When a bromine substitutional on selenium in triclinic RuMo$_2$Se$_4$ in P$\bar{1}$, no. 2 (site 2i at 0.28 0.79 0.78) is calculated with HSE06, the (+1/0) donor level above the valence band is 0.88 eV and the (+1/0) donor level below the conduction band is 0.03 eV.
We ran HSE06 on a promethium substitutional on mercury in cinnabar-type mercuric telluride (remark: 4f levels left out) and found that its (+1/0) donor level above the valence band is 0.95 eV and its (+1/0) donor level below the conduction band is 0.00 eV.
We ran HSE06 on interstitial F in CaF2 in Pnma and found that its (+1/0) donor level above the valence band is 0.95 eV, its (+1/0) donor level below the conduction band is 9.07 eV, its (0/−1) acceptor level above the valence band is 2.53 eV and its (0/−1) acceptor level below the conduction band is 7.49 eV.
We ran HSE06 on interstitial Ta in ZnTa2O6 in Pbcn (remark: further charges may be stable) and found that its (+5/+3) transition level above the valence band is 3.53 eV, its (+5/+3) transition level below the conduction band is 1.12 eV, its (+3/+1) transition level above the valence band is 4.05 eV, its (+3/+1) transition level below the conduction band is 0.60 eV, its (+1/0) donor level above the valence band is 4.41 eV and its (+1/0) donor level below the conduction band is 0.25 eV.
We ran HSE06 on cadmium on the copper site in monoclinic CuCdGaS$_3$ in Cm, no. 8 and found that its (+1/0) donor level above the valence band is 1.39 eV and its (+1/0) donor level below the conduction band is 0.02 eV.
We ran HSE06 on Mg on Cu's site in La2Cu2O2TeS in P4mm (remark: further charges may be stable) and found that its (+1/−1) transition level above the valence band is 2.03 eV and its (+1/−1) transition level below the conduction band is 0.28 eV.
When Zn on Sn's site next to Zn on Sn's site in rutile SnO2 in P42/mnm is calculated with PBE0 (remark: the host may rearrange around Zn_Sn–Zn_Sn(0); the host may rearrange around Zn_Sn–Zn_Sn(-1)), the (0/−1) acceptor level above the valence band is 1.65 eV.
We ran r²SCAN+rVV10 with HSE06 band edges on F on S's site in 2H-MoSeS in P63mc and found that its (+1/0) donor level above the valence band is 0.65 eV and its (+1/0) donor level below the conduction band is 0.71 eV.
When Te vacancy in Sr3TeS2 in Immm is calculated with HSE06 (remark: further charges may be stable), the (+2/+1) double donor level above the valence band is 1.12 eV, the (+2/+1) double donor level below the conduction band is 1.52 eV, the (+1/0) donor level above the valence band is 2.17 eV and the (+1/0) donor level below the conduction band is 0.47 eV.
When the fluorine self-interstitial in monoclinic CaIn$_2$F$_8$ in C2/m, no. 12 is calculated with HSE06, the (+1/0) donor level above the valence band is 1.07 eV, the (+1/0) donor level below the conduction band is 5.83 eV, the (0/−1) acceptor level above the valence band is 2.67 eV and the (0/−1) acceptor level below the conduction band is 4.23 eV.
When a silicon substitutional on aluminum in hexagonal La$_3$BeAlS$_7$ in P6$_3$, no. 173 is calculated with DD-RSH-CAM (remark: further charges may be stable), the (+1/−1) transition level above the valence band is 1.98 eV and the (+1/−1) transition level below the conduction band is 1.34 eV.
We ran HSE06 on a germanium substitutional on zinc in wurtzite zinc(II) oxide in P6$_3$mc, no. 186 (remark: further charges may be stable) and found that its (+2/+1) double donor level above the valence band is 2.40 eV, its (+2/+1) double donor level below the conduction band is 0.13 eV and its (+1/0) donor level below the conduction band is 0.03 eV.